DFT (r2SCAN) gives Gd2Al in Pnma a volume of the unit cell of 324.6 Å³, a number of formula units Z of 4 and a volume per atom of 27.05 Å³.